Calculated properties

Compound & Space group & Functional & S_vib at 50 K [J/(mol K)] & S_vib at 100 K [J/(mol K)] & S_vib at 200 K [J/(mol K)] & S_vib at 298 K [J/(mol K)] & S_vib at 600 K [J/(mol K)] & S_vib at 1000 K [J/(mol K)] & lab value \\
\hline
Y₆SbO₁₂ & R-3 & r2SCAN meta-GGA & 21 & 89 & 251 & 390 & 684 & 918 & - \\
Cs₄SrI₆ & R-3c & r²SCAN+rVV10 & 189 & 353 & 536 & 645 & 835 & 975 & - \\
CoMn₂TiO₆ & R3 & r²SCAN+U & 6 & 32 & 105 & 174 & 324 & 446 & - \\
monoclinic Sr₂ZnWO₆ & - & r2SCAN meta-GGA & 19 & 69 & 163 & 237 & 391 & 514 & - \\
RhSbP & P2₁/c & r2SCAN meta-GGA & 4.8 & 21.6 & 55.2 & 80.7 & 129.9 & 167.4 & - \\
AgInTe₂ & P-4m2 & r²SCAN+rVV10 & 46.8 & 94.0 & 155.6 & 194.0 & 262.8 & 313.6 & - \\
Ca(NH₃)₂(BH₄)₂ & Pbcn & r²SCAN+rVV10 & 15 & 59 & 148 & 222 & 391 & 557 & - \\
rutile FeF₂ & P4₂/mnm & r²SCAN+U & 4.5 & 18.9 & 49.5 & 73.8 & 122.1 & 159.3 & standard entropy = 87 J/(mol K) (tetragonal, 298 K) \\